First-principles data

At the DFT (r2SCAN) level, ZnGa3SnN5 (P2_1, #4) shows an atomic volume of 12.2 A^3/atom.
At the DFT (r2SCAN) level, tungsten tetraboride (P6_3/mmc, #194) shows a crystal density of 9.13 g cm⁻³, a signed distance to the hull of all other phases (positive above) of 8 meV atom⁻¹, a cohesive energy of the solid of 6.79 eV per atom and a DOS at the Fermi level of 0.09 per eV per atom.
According to DFT (PBEsol), Rb2K3LiO2Te (Pmm2, #25) has a minimum optical phonon frequency ω_min at the Γ point (imaginary modes negative) of 52.63 cm-1.
At the DFT (r2SCAN) level, FeCoSi2 (Cm, #8) shows a shear modulus μ of 138 GPa, a Young modulus of 346 GPa, a Poisson coefficient of 0.26, a crystal density of 6.71 g cm⁻³, a modulus of hydrostatic compression of 233 GPa and a universal anisotropy index A^U of 0.08.
At the r²SCAN with HSE06 band edges level, a Tc/a-Al2O3 gate stack (remark: a learned potential made the glass; doubtful) shows a p-type barrier height of 4.197 eV.
According to DFT (r2SCAN), Li4MgGa (P6/mmm, #191) has a wavelength at the reflectance minimum of 400 nm and a R at the reflectance dip of 35 %.
At the r²SCAN+rVV10 level, C6H16Br6N4O4Re (P-1) shows an average Bader volume of N of 13.7 Å^3, an average Bader volume of H of 3.0 Å^3, an average Bader volume of Re of 14.9 Å^3, an average Bader volume of C of 9.7 Å^3, an average Bader volume of O of 18.5 Å^3 and an average Bader volume of Br of 35.3 Å^3.
According to DFT (r2SCAN), Ra2UO3N (Immm, #71) has an avg. Bader charge (Ra) of 1.56 e, an avg. Bader charge (U) of 2.55 e, an avg. Bader charge (O) of -1.36 e and an avg. Bader charge (N) of -1.57 e.
At the hybrid DFT (HSE06) level, La2Ag2ZnHgGa4 (C222, #21) shows an atomic volume of 21.2 A^3/atom.
At the r²SCAN+rVV10 level, Ca4Ni4Al (C2/m, #12) (+1.5% biaxial strain parallel to (010), zero out-of-plane strain) shows a density of states within about 0.2 eV of the Fermi energy of 0.500 states/eV per atom, an E_strain of 3.704 meV atom⁻¹ and a mean in-plane stress σ∥ (positive = tensile) of 1.859 GPa.
At the DFT (PBEsol) level, Mg3SSe2 (Immm, #71) (5 GPa) shows a minimum optical phonon frequency ω_min at the Γ point (imaginary modes negative) of 115.2 cm-1, an average κL at 300 K of 11.49 W/m·K and an isotopically pure lattice thermal conductivity κ_pure at 300 K, averaged over x, y and z of 11.83 W/m·K.
According to r²SCAN+rVV10, BaAl2Se4 (P4/nbm) has a K0 of 33 GPa.
At the r²SCAN+SOC level, AgGa7 (Fm-3m, #225) (remark: doubtful) shows a density of states within about 0.4 eV of the Fermi energy of 0.368 states/eV per atom.
According to r²SCAN+rVV10 shifted to the HSE06 gap, zirconium molybdate (P-3m1, #164) has a no(589 nm) of 2.09 and a refractive index at 589 nm for light polarized along c of 2.13.
At the DFT (r2SCAN) level, V6Cr5Ru (Immm, #71) shows a distance between the nearest vanadium and chromium atoms of 2.52 Å and a distance between the nearest vanadium and ruthenium atoms of 2.57 Å.
At the r²SCAN with spin–orbit coupling level, mobile electrons in Ge2ON2 (Cmc2_1, #36) shows a maximum power factor per unit relaxation time (PF/τ) at 300 K of 2.3 ×10¹⁰ W/(m K² s), a maximum power factor per unit relaxation time (PF/τ) at 600 K of 6.5 ×10¹⁰ W/(m K² s) and a maximum power factor per unit relaxation time (PF/τ) at 900 K of 12 ×10¹⁰ W/(m K² s).
According to hybrid DFT (HSE06), AgInTiTe3 (P2_1/m, #11) has a calculated minimum direct band gap of 0.26 eV, a calculated fundamental gap including spin–orbit effects of 0.19 eV and a calculated direct band gap with SOC of 0.30 eV.
At the DFT (r2SCAN) level, AuSbSe (Pm, #6) shows a N(EF) of 0.31 per eV per atom.
At the DFT (r2SCAN) level, Y2Cu2In (P4/mbm, #127) (remark: metallic, and in good metals electrons carry most of the heat) shows an electronic heat conductivity λe at 300 K by the Wiedemann–Franz–Lorenz law of 17 W/m·K, a B/G ratio of 2.35, a speed of longitudinal sound waves of 4.28 km/s, a transverse sound velocity of 2.23 km/s, an average acoustic velocity of 2.50 km/s, a Debye characteristic temperature of 269 K and a minimum phonon thermal conductivity of 0.64 W/m·K.
At the hybrid DFT (HSE06) level, K2Si3O7 (Cmc2_1, #36) shows a calculated minimum direct band gap of 6.31 eV.
At the r²SCAN+rVV10 level, a tetragonal Bi2OS2(001)/kesterite Cu2ZnSnS4(100) stack shows a work of separation W_sep of 0.345 J m-2.
At the DFT (LDA) level, Zr2TiSe3Te3 (Cm, #8) shows a density of states within about 0.2 eV of the Fermi energy of 0.261 states/eV per atom.
According to DFT (PBEsol), an Ag_Au center in BaMgAu2Ga (I-4m2, #119) (1 in every 10 substituted) has a density of states within about 0.4 eV of the Fermi energy of 0.535 states/eV per atom.
At the DFT (r2SCAN) level, Ag2HfF6 (P-62m, #189) shows a powder SHG coefficient of 0.95 pm/V, a maximum second-order NLO coefficient d for co-polarized fundamental and SH waves of 1.38 pm/V and a Miller's delta of 0.120 pm/V.